* SnSiCO6 (space group P2): PBE cell volume V (Z = 1) 120.2 Å³
* AlB2-type TiB2 (space group P6/mmm): MACE-MPA-0 (machine-learned potential) conventional cell volume (Z = 1) 25.64 Å³
* LiPF4 (space group P-43m): PET-MAD-S 1.6 (machine-learned potential) volume of the unit cell 79.49 Å³, number of formula units Z 1
* AgNbMoO6 (space group Pnma): r²SCAN+rVV10 volume of the conventional unit cell (36 atoms) 482.4 Å³